Simulation summary

With PBE+rVV10L, we obtain for tetragonal AgAl4 (I4/mmm) a unit cell volume (Z = 2) of 165.4 Å³ and a volume per atom of 16.54 Å³.
With DFT-PBE, we obtain for orthorhombic RbSmFeS3 (Cmcm) a unit cell volume of 647.8 Å³ and a number of formula units Z of 4.
Calculations on tetragonal Cs2TiIBr4Cl (I4mm) with DFT-r2SCAN yield a cell volume V (Z = 2) of 656.8 Å³.
With DFT (LDA), we obtain for monoclinic SrPbCu4O6 (C2/m) a cell volume of 308.6 Å³ and a number of atoms in the cell of 24.
With DFT-r2SCAN, we obtain for orthorhombic Sc3ZnN (Cmcm) a cell volume (20 atoms) of 340.1 Å³.
Calculations on Mn2CoZn (P4/mmm) with DFT-r2SCAN yield a volume of the conventional unit cell (4 atoms) of 52.80 Å³.
With DFT-PBEsol, we obtain for monoclinic LuNbS2O2 (C2) a cell volume V of 394.0 Å³, a number of formula units Z of 4 and a volume per atom of 16.42 Å³.
Calculations on orthorhombic InGa2YSc2N6 (Amm2) with PET-OMat-S (machine-learned potential) yield a cell volume of 332.3 Å³ and a number of formula units Z of 2.
With r²SCAN+SOC, we obtain for trigonal Ta3Nb3CN2 (P3m1) a cell volume V (Z = 1) of 122.8 Å³.
Calculations on β-Fe2O(PO4) with DFT-PBE yield a conventional cell volume of 367.0 Å³ and a number of atoms in the cell of 32.
With r²SCAN+D4, we obtain for tetradymite (Bi2Te2S) (R-3m) a conventional cell volume (hexagonal axes, Z = 3) of 483.8 Å³ and a volume per atom of 32.25 Å³.
With PET-OMAD-S (machine-learned potential), we obtain for orthorhombic CuGaSTe (I212121) a conventional cell volume (16 atoms) of 356.8 Å³ and a volume per atom of 22.30 Å³.
Calculations on tetragonal Ti3Zn2Sn (P4/mmm) with DFT-PBEsol yield a volume of the unit cell of 96.93 Å³ and a number of formula units Z of 1.
With DFT-PBE, we obtain for AlBNP (Pm) a unit cell volume of 94.73 Å³, a number of formula units Z of 2 and a volume per atom of 11.84 Å³.
With MS2, we obtain for cubic CsRb2P (Fm-3m) a unit cell volume of 594.9 Å³ and a number of atoms in the cell of 16.
With DFT-r2SCAN, we obtain for ScPtZn (Cmcm) a volume of the conventional unit cell of 205.2 Å³ and a number of formula units Z of 4.